DFT results

- Au4Pb2As3Sb in #8: PBEsol unit cell volume (20 atoms) 512.1 Å³, volume per atom 25.60 Å³
- bismuth pyrotitanate (Bi2Ti2O7) in #19: r2SCAN+U volume of the unit cell (44 atoms) 571.1 Å³, volume per atom 12.98 Å³
- BeCO3 in Pma2: PBE volume of the conventional unit cell 211.4 Å³, number of atoms in the cell 20
- L12 Ni3Pt in #221: PBE volume of the conventional unit cell 48.84 Å³, number of atoms in the cell 4, volume per atom 12.21 Å³
- Y4PTeSe2 in #10: r2SCAN unit-cell volume 200.8 Å³, number of atoms in the cell 8
- Cs2Zn3S4 in #72: r2SCAN conventional cell volume 927.0 Å³, number of formula units Z 4
- antifluorite Na2Se in Fm-3m: PET-OMat-S (machine-learned potential) cell volume 322.2 Å³, number of formula units Z 4
- Ag2HgSnS3Se in Cm: LDA unit cell volume 384.3 Å³, number of formula units Z 2
- BaEuNi4P4 in #12: PET-OMat-S (machine-learned potential) cell volume V (Z = 2) 345.0 Å³
- EuIn2 in #187: PBE volume of the unit cell 427.5 Å³, number of atoms in the cell 15
- TiTaAl6 in #12: PBE cell volume V (Z = 2) 254.9 Å³, volume per atom 15.93 Å³
- CuGaSTe in #24: r2SCAN conventional cell volume (16 atoms) 363.8 Å³
- Ba3SeO6 in #12: r2SCAN cell volume (Z = 2) 316.8 Å³, volume per atom 15.84 Å³
- WTiZrSnS8 in #2: SG4 volume of the conventional unit cell 251.8 Å³, number of formula units Z 1, volume per atom 20.99 Å³
- MgB2HfO6 in #148: MACE-MPA-0 (machine-learned potential) cell volume V (hexagonal axes) 302.0 Å³, number of formula units Z 3
- Sc2Co3Ir in #166: r2SCAN volume of the conventional unit cell (hexagonal axes, Z = 3) 250.0 Å³, volume per atom 13.89 Å³
- WAlN2 in P3m1: PET-MAD-S 1.6 (machine-learned potential) unit-cell volume 44.17 Å³, number of atoms in the cell 4, volume per atom 11.04 Å³
- HfTeSe4 in P2/m: r2SCAN+rVV10 unit-cell volume (6 atoms) 160.7 Å³, volume per atom 26.78 Å³
- CNSCl in #4: r2SCAN+D4 cell volume (Z = 2) 168.6 Å³
- YMnCuSb2 in #119: r2SCAN (remark: not the ground state; doubtful) unit cell volume (Z = 2) 223.0 Å³
- Ti2VIn in #63: r2SCAN+rVV10 unit cell volume 278.6 Å³, number of formula units Z 4, volume per atom 17.41 Å³
- GST-124 (GeSb2Te4) in #119: PBEsol cell volume V (Z = 2) 429.5 Å³, volume per atom 30.68 Å³
- BiScSnO6 in #150: r2SCAN+rVV10 volume of the conventional unit cell 332.6 Å³, number of formula units Z 3, volume per atom 12.32 Å³
- Ga3PAs2 in #156: PBEsol unit cell volume 130.6 Å³, number of formula units Z 1